DFT results

formula; symmetry; method; remark; energy above hull [meV/atom]; density [g/cm³]
barium neodymium zinc oxide (BaNd₂ZnO₅); I4/mcm, no. 140; DFT (r2SCAN); 4f levels left out; 0.0; 7.16